Within TM, Bi$_{2}$AsTe in R-3m is found to have a mean atomic volume of 29 Å^3/atom.
AlInB$_{2}$P$_{4}$ in P3m1 (under biaxial strain of -4.5% in the (0001) plane) was studied in r2SCAN meta-GGA, where its mean density of states in a window of roughly ±0.2 eV centred on E$_{F}$ equals 0.230 states/eV per atom, its strain energy per atom equals 47.23 meV/atom and its avg. in-plane stress (+ = tension) equals -10.15 GPa.
Within r2SCAN meta-GGA, CoNi5 in P-6m2 (remark: metallic, and in good metals electrons carry most of the heat) is found to have a bulk-to-shear modulus ratio of 2.27, a v$_{l}$ of 6.13 km/s, a S-wave velocity V$_{S}$ of 3.23 km/s, an average sound speed v$_{avg}$ of 3.61 km/s, a Θ$_{D}$ of 489 K and a lower limit of lattice thermal conductivity of 1.5 W m⁻¹ K⁻¹.
Bi$_{5}$Ti$_{3}$Cs in P6/mmm was studied in rVV10, where its incompressibility equals 31 GPa.
ScEu4Ba in P4/mmm was studied in r2SCAN meta-GGA, where its lowest optical phonon frequency at Γ (imaginary shown as negative) equals 33.41 1/cm.
α-europium(II) metaborate was studied in r2SCAN+U, where its avg. spin mag. moment per Eu (own + induced) equals 6.99 μ_B.
NbPtSi on GaN (000-1) was studied in r2SCAN meta-GGA, where its interface energy per unit area equals 2.16 J m-2.
Within r2SCAN+U, Pu3Br3Cl4 in I-43d is found to have a Cl 3p-band center vs. E$_{F}$ (occupied states) of -5.38 eV.